Calculated properties

Calculations on tetragonal As2BiCsZn4 [P4/mmm, No. 123] (pressure: 1 GPa) with optB88-vdW yield a volume of 25.1 Å³/atom.